Q: What does r2SCAN give for the (001) face of double perovskite La2LiO6Os (outermost layer half a plane of La2O2, subsurface 2 O, LiOs, 2 O, La2O2 and 2 O, from the bulk band edges)?
A: The conduction band minimum below the vacuum level is 1.92 eV.

Q: What does r2SCAN+rVV10 shifted to the HSE06 gap give for C26H22Br2N2O4 [P-1]?
A: The principal refractive index at 589 nm (axis inclined 34° to c) is 1.54, the refractive index n at 44° from [100] (λ = 589 nm) is 1.91 and the refractive index at 589 nm for light polarized at 38° to b is 2.07.

Q: What does r2SCAN give for CsAg3S2 (cesium silver sulfide) [C2/m]?
A: The frequency ω of the strongest infrared-active mode is 140 cm^-1, the integrated IR intensity (strongest peak) is 397 km/mol, the summed IR intensity ΣI_IR is 1009 km/mol and the highest LO frequency of the IR-active modes is 266 cm^-1.

Task: estimate the r2SCAN result for Ge2SSc3 [Immm].
Answer: density ρ 4.35 g/cm³, signed distance to the hull of all other phases (positive above) 81 meV atom⁻¹, cohesion energy 5.05 eV per atom and Fermi-level density of states 0.42 per eV per atom

Task: estimate the r2SCAN+rVV10 shifted to the HSE06 gap result for LiTl2PaTe4 [P2/m].
Answer: refractive index extrapolated to infinite wavelength 3.12, ε∞ 9.73, n(589 nm) 3.87, static electronic birefringence 0.385, refractive-index anisotropy at 589 nm 0.542 and E_onset (direct absorption, α = 1/μm) 1.60 eV

Task: estimate the r2SCAN result for NdCo12B6 (neodymium cobalt boride) [R-3m].
Answer: Nd 5d projected DOS at the Fermi level (states/eV per Nd atom) 0.30, Co 3d projected DOS at the Fermi level (states/eV per Co atom) 0.69 and B 2p projected DOS at the Fermi level (states/eV per B atom) 0.16

Q: What does r2SCAN give for Pd5AuAl intermetallic [P4/mmm]?
A: The mean Bader charge on palladium atoms is -0.37 e, the mean Bader charge on gold atoms is -0.17 e and the mean Bader charge on aluminum atoms is 2.04 e.

Task: estimate the r2SCAN result for HfIrPd2 intermetallic [P4/mmm] (remark: metallic, and in good metals electrons carry most of the heat).
Answer: B/G ratio 2.13, longitudinal sound velocity vL 4.87 km s⁻¹, shear sound velocity 2.62 km s⁻¹, Debye velocity 2.92 km s⁻¹, Debye characteristic temperature 348 K and lower limit of lattice thermal conductivity 0.90 W/(m K)

Q: What does r2SCAN+rVV10 give for AgZnInTe3 (silver zinc indium telluride) [Cm]?
A: The vibrational Helmholtz free energy at 50 K is 19 meV atom⁻¹, the vibrational Helmholtz free energy at 100 K is 10 meV atom⁻¹, the vibrational Helmholtz free energy at 200 K is -20 meV atom⁻¹, the vibrational Helmholtz free energy at 298 K is -62 meV atom⁻¹, the vibrational Helmholtz free energy at 600 K is -234 meV atom⁻¹ and the vibrational Helmholtz free energy at 1000 K is -523 meV atom⁻¹.

Task: estimate the r2SCAN, from the optical spectrum result for Sc4InN3 (scandium indium nitride) [P63/mmc].
Answer: ωp,intra 3.82 eV

Task: estimate the r2SCAN result for ZrVMoN3 (zirconium vanadium molybdenum nitride) [I4mm] (cell parameters taken from ZrTiMoN3) (remark: doubtful).
Answer: spin polarisation of the electronic states near the Fermi level 13.86 % and largest local spin magnetic moment μ_spin 1.955 μB

Q: What does r2SCAN+rVV10 give for Ba3OTe2 [Pnma]?
A: The ΔHf is -2.34 eV per atom.

Task: estimate the r2SCAN result for La3Al4Sn2 [C2/m].
Answer: 400–700 nm absorption cross section per volume of a sphere in water in the small-particle limit 15 μm²/μm³ and 700–1350 nm absorption cross section per volume of a sphere in water in the small-particle limit 4.4 μm²/μm³

Task: estimate the r2SCAN result for YbAg2 intermetallic [I4/mmm].
Answer: size of the spin moment per ytterbium atom with spin-orbit interaction included 0.19 μB

Q: What does r2SCAN give for NiPt2Zn [Pmmm]?
A: The absolute value of eQV_zz/h at the zinc nucleus is 6.90 MHz and the Zn NQR frequency ν_NQR (highest line) is 1.92 MHz.

Task: estimate the PBEsol result for Al substituting for Si (5-fold site) in SrNiSi3 [I4mm] (1 in 27).
Answer: D(E) averaged from about 0.4 eV below to about 0.4 eV above EF 0.322 states/eV per atom